First-principles data

AgAlO2 (space group P6_3/mmc) by DFT-PBEsol => average lattice thermal conductivity at 300 K 42.10 W/(m K), lattice thermal conductivity perpendicular to the c axis at 300 K 46.20 W/(m K), c-axis κ_lat at 300 K 33.90 W/(m K), isotopically pure lattice thermal conductivity κ_pure at 300 K, averaged over x, y and z 42.63 W/(m K)
CuNiP2O7 (space group C2) by r2SCAN+U => separation of the two highest valence bands in the VBM spin channel 0.20 eV
double perovskite Ba2NiMoO6 (space group Fm-3m), at 600 K by r2SCAN+U => percentage ratio of third-order to harmonic forces under classical thermal sampling 22, four-phonon share of heat-carrying phonon scattering in per cent 14, percentage of lattice thermal conductivity from wave-like tunnelling 12
Tl3NbO4 (space group Imm2), at 6 GPa by GAM => average ε_∞ 5.939, polarization-averaged long-wavelength refractive index 2.437
CaAuZnSi2 (space group I-4m2), (101) surface, ending in half a plane of Ca over Au and, on the other side, ending in half a plane of Ca over Zn by DFT-r2SCAN => averaged surface energy E_surf 1.02 J m-2, mean tensile surface stress averaged over in-plane directions 0.7 N/m
LaSbS (space group P2_1/m), (10-1) facet by r2SCAN+rVV10 => surface formation energy 0.79 J m-2
face-centered cubic Ag(110)/2H-AgAlO2(10-10) by r2SCAN+rVV10 (remark: this method failed a lab check: work of separation) => work of interfacial separation 1.05 J m-2
CoRh3Ir4 (space group C2/m) by DFT-r2SCAN => electronic density of states N(E_F) with SO coupling 0.99 per eV per atom, cohesive energy including spin-orbit coupling 5.76 eV per atom
Fr2AgAmI6 (space group Fm-3m) by r2SCAN+rVV10 => mean Bader charge on francium atoms 0.86 e, mean Bader charge on silver atoms 0.44 e, mean Bader charge on americium atoms 1.60 e, mean Bader charge on iodine atoms -0.62 e
Hf2N (space group Pnnm) by DFT-HSE06 => calculated energy gap 0.00 eV
Cr3Si (space group Fm-3m) by optB88-vdW (remark: doubtful) => lowest zone-centre optic mode frequency (negative when imaginary) 169.8 cm⁻¹
La3CuO2S3 (space group Pnma) by DFT-r2SCAN => La 5d electron count per atom (filled states) 1.3, centroid of the occupied La 5d PDOS (E_VBM = 0) -3.46 eV, La 4f electron count per atom (filled states) 0.2, centroid of the occupied La 4f PDOS (E_VBM = 0) -2.58 eV, Cu 3d electron count per atom (filled states) 9.7, centroid of the occupied Cu 3d PDOS (E_VBM = 0) -1.90 eV
Mg3Cu4Al2 (space group C2/m) by DFT-r2SCAN => V_zz at the Al nucleus 4.41 ×10²¹ V/m², quadrupole asymmetry parameter for aluminum 0.30, unsigned quadrupole coupling constant (QCC) of Al 15.6 MHz, highest ν_NQR(Al) 4.61 MHz
Ta2VC3 (space group P-3m1) by PET-OMAD-S (machine-learned potential) => lowest zone-centre optic mode frequency (negative when imaginary) 100.6 cm⁻¹
HfZrAl (space group P63/mmc) by DFT-r2SCAN => bulk modulus B 113 GPa
Sc2Ti2O7 (space group C2/m) by PBE0 => E_form -3.48 eV per atom
ScGaO3 (space group C2/m) by DFT-PBEsol => volume per atom 11.7 Å^3/atom
Ba6MgAl (space group I4/mmm) by DFT-r2SCAN => calculated energy gap 0.00 eV
NbAsO4 (space group Pna2_1) by DFT-r2SCAN => E_hull 32 meV atom⁻¹, atomisation energy per atom 5.62 eV per atom, calculated density 4.78 g/cc
CuCN (space group P6mm), on the lattice of AuCN by HSE06+BSE => ground-state direct-exciton binding energy 0.633 eV, spectral position of the lowest-energy bright exciton 2.777 eV, BSE refractive index at 589 nm 2.395; vs measured: unstrained CuCN (phase not stated): refractive index = 2.07 (at 589 nm, greatest principal value)
Y2CF2 (space group P-3m1) by DFT-r2SCAN => electron–LO-phonon coupling constant α_e 1.54, e⁻ polaron binding energy 97 meV, electron polaron effective mass 0.80 m0, mean energy of the longitudinal polar phonons 62 meV
Al4N3P (space group P3m1) by DFT-PBEsol => electronic density of states near the Fermi level (within about 0.2 eV) 0.069 states/eV per atom, shear modulus (VRH average) 71.84 GPa, isotropic Young's modulus in the Voigt–Reuss–Hill (VRH) scheme 186.0 GPa, C11 248.9 GPa, C12 97.63 GPa, C13 97.36 GPa
Fr2Tl3Sb (space group C2/c) by DFT-r2SCAN => plasma frequency 2.08 eV, rms band velocity at the Fermi level 4.48 ×10⁵ m/s, bulk resistivity × electron mean free path 58.3 ×10⁻¹⁶ Ω m², minimum plasma frequency 0.45 eV, ħω_p (max) 3.43 eV, ρ_0λ along the best axis 22.9 ×10⁻¹⁶ Ω m²
SrSnSiS4 (space group P2_1/m), (011) facet, SnS2 termination above SrS, from the bulk band edges by DFT-HSE06 => E_vac − E_CBM 3.29 eV